Computed values

Formula; Space group; Theory; Result
YZrIrO6; Pca21, No. 29; r²SCAN; "unit cell volume 431.6 Å³; number of atoms in the cell 36"
RhPt3Cu2Al3; Pmm2; r²SCAN; unit cell volume (Z = 1) 144.9 Å³
PaOs; Cmcm; r²SCAN; "unit cell volume 168.6 Å³; number of atoms in the cell 8"
montroydite (mercury(II) oxide); -; r²SCAN+rVV10; "unit cell volume (8 atoms) 128.2 Å³; volume per atom 16.02 Å³"
RuO2; P42/mnm; PET-OMat-S (machine-learned potential); "unit cell volume (6 atoms) 63.68 Å³; volume per atom 10.61 Å³"
Ga2AlIn5N8; P1; PBEsol; "unit cell volume 218.4 Å³; number of formula units Z 1"
Sc4Pd2ZnGa; R-3m; r²SCAN; unit cell volume (hexagonal axes, Z = 3) 439.0 Å³
GeSb4Se7; P-3m1, No. 164; rev-vdW-DF2; "unit cell volume (12 atoms) 315.1 Å³; volume per atom 26.26 Å³"
SrMgLaIn; F-43m, No. 216; PET-OMAD-S (machine-learned potential); "unit cell volume (Z = 4) 494.9 Å³; volume per atom 30.93 Å³"
GeSi2N4; P21/m, No. 11; PET-MAD-S 1.6 (machine-learned potential); "unit cell volume 153.9 Å³; number of atoms in the cell 14"
Bi2CuFeO6; R3, No. 146; r²SCAN+U; unit cell volume (hexagonal axes, Z = 3) 362.7 Å³
Ga3N2P; Cmc21, No. 36; PBEsol; "unit cell volume 331.1 Å³; number of atoms in the cell 24"